Q: What does PBEsol+DMFT give for ordered W0.5Mo0.5VSe4 (Cm, No. 8)?
A: The largest lasting moment of a d shell in the paramagnet is 0.392 μB, the largest instantaneous moment of a d shell is 1.826 μB and the mass enhancement of the quasiparticles is 1.336.

Task: estimate the PBEsol+DMFT result for Ni3AuAl2 (P6/mmm, No. 191) (in the unit cell of Ni3AuIn2).
Answer: largest lasting moment of a d shell in the paramagnet 0.139 μB, largest instantaneous moment of a d shell 1.013 μB and mass enhancement of the quasiparticles 1.467

Q: What does PBEsol+DMFT give for Ni2Pd7 (Fmmm, No. 69)?
A: The largest lasting moment of a d shell in the paramagnet is 0.788 μB and the largest instantaneous moment of a d shell is 1.058 μB.

Task: estimate the PBEsol+DMFT result for Co8Ag (I4/mmm, No. 139).
Answer: largest lasting moment of a d shell in the paramagnet 1.217 μB, largest instantaneous moment of a d shell 1.734 μB and mass enhancement of the quasiparticles 3.767

Task: estimate the PBEsol+DMFT result for LuCoPO (P4/nmm) (+0.75% biaxial strain in the (001) plane).
Answer: largest lasting moment of a d shell in the paramagnet 0.267 μB, largest instantaneous moment of a d shell 1.398 μB and mass enhancement of the quasiparticles 1.478

Q: What does PBEsol+DMFT give for NbNi8 (1 0 0) (I4/mmm, No. 139) (3.7 Å thick film)?
A: The largest lasting moment of a d shell in the paramagnet is 0.520 μB, the largest instantaneous moment of a d shell is 1.767 μB and the mass enhancement of the quasiparticles is 2.384.

Task: estimate the PBEsol+DMFT result for YNbSe4 (C2/c, No. 15).
Answer: largest lasting moment of a d shell in the paramagnet 0.000 μB and largest instantaneous moment of a d shell 1.663 μB

Q: What does PBEsol+DMFT give for PtNi7 (Cmmm, No. 65) (+2.4% (001) biaxial strain)?
A: The largest lasting moment of a d shell in the paramagnet is 0.348 μB, the largest instantaneous moment of a d shell is 1.048 μB and the mass enhancement of the quasiparticles is 2.192.